DFT results

With rev-vdW-DF2, we obtain for VNbRu<sub>2</sub>N<sub>4</sub> (Cm, #8) (ε<sub>biax</sub> = -1.2% in the (001) plane) a near-Fermi-level density of states (DOS, window half-width ≈ 0.2 eV) of 0.498 states/eV per atom.

With DFT-PBE, we obtain for molybdenum monoboride (MoB) (Cmcm, #63) (in the unit cell of NbB) a near-Fermi-level density of states (DOS, window half-width ≈ 0.2 eV) of 0.533 states/eV per atom and a Fermi-surface average of v<sub>F</sub> of 5.022 10⁵ m/s.

With DFT (LDA), we obtain for LuCo3P2 (P6/mmm) a near-Fermi-level density of states (DOS, window half-width ≈ 0.2 eV) of 0.677 states/eV per atom and a largest on-site spin moment of 0.000 μB.

Calculations on VTa<sub>2</sub>NbC<sub>4</sub> (P4/mmm, #123) with DFT-PBEsol yield a near-Fermi-level density of states (DOS, window half-width ≈ 0.2 eV) of 0.440 states/eV per atom, a G<sub>VRH</sub> of 216.0 GPa, an isotropic Young's modulus in the Voigt–Reuss–Hill (VRH) scheme of 531.9 GPa, an elastic stiffness c11 of 713.1 GPa, an elastic stiffness c12 of 137.7 GPa and an elastic stiffness c13 of 139.9 GPa.

Calculations on the (110) surface of PtNiCuAl3 (P4mm) (8.4 Å film) with DFT (LDA) yield a near-Fermi-level density of states (DOS, window half-width ≈ 0.2 eV) of 0.338 states/eV per atom.

With rSCAN, we obtain for scandium dihydride (ScH<sub>2</sub>) (Fm-3m, #225) (in the unit cell of LuH<sub>2</sub>) a near-Fermi-level density of states (DOS, window half-width ≈ 0.2 eV) of 0.257 states/eV per atom and a Fermi-surface average of v<sub>F</sub> of 5.346 10⁵ m/s.

With DFT-r2SCAN, we obtain for BiCrSrBaSe<sub>6</sub> (F-43m, #216) a near-Fermi-level density of states (DOS, window half-width ≈ 0.2 eV) of 0.779 states/eV per atom, a spin polarisation of the electronic states near the Fermi level of 25.80 % and a largest on-site spin moment of 2.924 μB.

With revTPSS, we obtain for OsTi (Pm-3m, #221) (in the unit cell of HfOs) a near-Fermi-level density of states (DOS, window half-width ≈ 0.2 eV) of 0.185 states/eV per atom and a Fermi-surface average of v<sub>F</sub> of 6.334 10⁵ m/s.

Calculations on Ti2ZrC3 (I4/mmm) (on the lattice of Ti2VC3) with LDA (VWN) yield a near-Fermi-level density of states (DOS, window half-width ≈ 0.2 eV) of 0.128 states/eV per atom.

With RPBE, we obtain for TaTiN (P3m1, #156) a near-Fermi-level density of states (DOS, window half-width ≈ 0.2 eV) of 0.281 states/eV per atom and a Fermi-surface average of v<sub>F</sub> of 3.748 10⁵ m/s.

With DFT-PBE, we obtain for B2 MgAg (Pm-3m) (+0.8% biaxial strain in the (110) plane) a near-Fermi-level density of states (DOS, window half-width ≈ 0.2 eV) of 0.290 states/eV per atom, a Fermi-surface average of v<sub>F</sub> of 12.62 10⁵ m/s, an intraband plasma frequency ω<sub>p</sub> (isotropic average) of 8.384 eV, a direction-averaged ρλ of 9.329 10⁻¹⁶ Ω m² and a ⟨σ<sub>∥</sub>⟩ (tension positive) of 0.993 GPa.

Calculations on VTiC<sub>2</sub> (P4/mmm, #123) with DFT-PBE yield a near-Fermi-level density of states (DOS, window half-width ≈ 0.2 eV) of 0.408 states/eV per atom and a Fermi-surface average of v<sub>F</sub> of 4.480 10⁵ m/s.

Calculations on PtCu3 (Pm-3m) (at 1.5 GPa) with DFT-PBE (remark: doubtful) yield a near-Fermi-level density of states (DOS, window half-width ≈ 0.2 eV) of 0.443 states/eV per atom and a Fermi-surface average of v<sub>F</sub> of 5.332 10⁵ m/s.

Calculations on TiNbCN (P3m1, #156) (in the unit cell of NbMoCN) with DFT-r2SCAN yield a near-Fermi-level density of states (DOS, window half-width ≈ 0.2 eV) of 0.526 states/eV per atom, a Fermi-surface average of v<sub>F</sub> of 3.154 10⁵ m/s, an intraband plasma frequency ω<sub>p</sub> (isotropic average) of 4.155 eV, a free-carrier plasma energy in the ab plane of 4.562 eV, a free-carrier plasma energy in the c direction of 3.189 eV and a direction-averaged ρλ of 10.86 10⁻¹⁶ Ω m².

With optB88-vdW, we obtain for InRb (Fd-3m, #227) (remark: doubtful) a near-Fermi-level density of states (DOS, window half-width ≈ 0.2 eV) of 0.232 states/eV per atom.

Calculations on Nb2CP (P63/mmc) with DFT (LDA) yield a near-Fermi-level density of states (DOS, window half-width ≈ 0.2 eV) of 0.322 states/eV per atom.